Q: What does DFT-r2SCAN give for tetragonal TaMn3Ni12 [P4/mmm]?
A: The field gradient Vzz (Ta) is 0.19 ×10²¹ V/m², the field gradient's asymmetry (Ta) is 0.00, the quadrupole coupling size (Ta) is 14.5 MHz and the highest NQR line (Ta) is 3.11 MHz.